First-principles data

At the r²SCAN+U shifted to the HSE06 gap level, Ni2Fe3Nb(PO4)6 (space group R3) shows a RI (long-wavelength limit) of 1.81, an electronic contribution to the dielectric constant of 3.26, a refractive index at 589 nm of 1.85, a static electronic birefringence of 0.015, a refractive-index anisotropy at 589 nm of 0.011 and an Abbe number V_d of 24.
According to DFT (r2SCAN), Sc6C2NS3 (space group C2/m) has a shear modulus of 102 GPa, a Young modulus of 245 GPa, a Poisson ratio of 0.20, a ρ of 3.76 g/cc, a K of 138 GPa and a universal anisotropy of 0.04.
According to r²SCAN+rVV10, Ba4NiPd (space group C2/c) has a d_NN(Ba–Ni) of 2.97 angstrom and a d_NN(Ba–Pd) of 3.07 angstrom.
According to r²SCAN+rVV10, P-3m1 Ta2C(10-10) on Pnna BiNbO4(110) (remark: this method failed a lab check: work of separation) has a work of separation (WoS) of 3.84 J/m2.
At the HSE06 + SOC level, InSb₀.₄₃₇₅P₀.₅₆₂₅/Cd₀.₁₂₅Mg₀.₈₇₅Se₀.₅₆₂₅Te₀.₄₃₇₅ (substrate: InAs(110)) (remark: this method failed a lab check: barrier for electrons) shows an electron barrier from InSb0.4375P0.5625 into Cd0.125Mg0.875Se0.5625Te0.4375 of 0.842 eV.
According to PET-MAD-S 1.6+D3(BJ) (machine-learned potential), AgCuAl₂S₄ (silver copper aluminum sulfide) (space group I4̄2m, no. 121) has a cell volume per atom of 19.4 Å³ per atom.
At the DFT (r2SCAN) level, Y₃Rh₂Si₄ (yttrium rhodium silicide) (space group C2/m, no. 12) shows an elastic constant C46 of 1.4 GPa.
According to r²SCAN+rVV10 with HSE06 band edges, interstitial fluorine in KF·2H₂O (space group Pmc2₁, no. 26) has a no-phonon line energy for electron trapping by the defect in charge state 0 of 5.08 eV, a Franck–Condon shift for electron capture at charge 0 of 2.98 eV, a luminescence band maximum for radiative capture of an electron by the defect with charge 0 of 2.10 eV and a full width at half maximum of the emission band at room temperature for electron capture at charge 0 of 1.32 eV.
At the DFT (r2SCAN) level, Sc3HfIn4 (space group Pmma) shows a formation energy of -0.44 eV/atom.
According to DFT (r2SCAN), Ca₃MnN₃ (calcium manganese nitride) (space group Cmcm, no. 63) (T/K = 600) has an ω at 50% κ_ph accumulation of 85 cm^-1 and an ω at 90% κ_ph accumulation of 219 cm^-1.
According to optB86b-vdW, a neutral tellurium vacancy in Ag₂HgSnTe₄ (silver mercury tin telluride) (space group I4̄2m, no. 121) (32-atom host supercell, chemical potentials taken from the elemental phases) (remark: doubtful: it includes the strain energy of another functional's geometry) has a defect formation enthalpy ΔH_f of 1.02 eV.
At the r²SCAN+rVV10 level, a-Hf₁₄.₃Si₈.₁Zr₇.₈Al₃.₇O₆₆ (remark: a learned potential made the glass; this method failed its lab check; its conductivities tend to be low) shows an Allen-Feldman thermal conductivity at room temperature of 0.765 W m-1 K-1 and a D_th at room temperature of 0.328 mm²/s.
At the DFT (r2SCAN) level, Mn₂YPN (space group Cmcm, no. 63) shows an average Bader volume per Y atom of 13.8 Å³, an average Bader volume per Mn atom of 11.4 Å³, an average Bader volume per P atom of 19.6 Å³ and an average Bader volume per N atom of 13.5 Å³.
According to DFT (r2SCAN), Sr2YCu2NbO8 (space group P4/mmm) has a total magnetic moment per atom of 0.00 Bohr magnetons per atom.
According to r²SCAN+rVV10, the (010) surface plane of SnP₂O₃Cl₈ (space group P1̄, no. 2) (top layer Cl, then Cl, Cl and Cl, from the bulk band edges) has a surface electron affinity χ of 3.85 eV.
At the DFT-LDA level, Cd₅MgS₅Se (space group P3m1, no. 156) shows a cell volume per atom of 24.3 Å³ per atom.